Calculated properties

compound, symmetry, method, result
Ir₅CoAl₄, P4/mmm, MACE-MPA-0 (machine-learned potential), cell volume V (Z = 1) 135.2 Å³
MgHfO₂F₂, Cmmm, r²SCAN, unit-cell volume 143.5 Å³; number of atoms in the cell 12
ZrTiN₂, P4/mmm, revTPSS, cell volume (4 atoms) 43.67 Å³
HfSi3O8, P2/m, r2SCAN+D3(BJ)-ATM, unit cell volume 106.4 Å³; number of formula units Z 1; volume per atom 8.870 Å³
K2Si2O5, Cm, r²SCAN, volume of the unit cell 272.3 Å³; number of formula units Z 2
Cd2HgTe3, Pmn21, SevenNet-l3i5 (machine-learned potential), unit cell volume (Z = 2) 439.1 Å³
Al₅GaN₄P₂, P31m, LDA, unit-cell volume 158.6 Å³; number of atoms in the cell 12
magnesium telluride, Pnnm, r²SCAN, unit cell volume (8 atoms) 278.6 Å³; volume per atom 34.82 Å³